According to r²SCAN+rVV10, TlTcBr6 (thallium technetium bromide) in C2/m, monoclinic has a monolayer thickness between outermost atomic centers of 3.58 Å, a bulk interlayer spacing of 5.52 Å and a closest interlayer contact distance of 3.75 Å.
At the r²SCAN+rVV10 level, Bi4Te3Se3 in Cm shows a monolayer thickness between outermost atomic centers of 7.32 Å, a relaxation strain of the exfoliated layer of -0.4 %, a bulk interlayer spacing of 10.20 Å and a closest interlayer contact distance of 3.83 Å.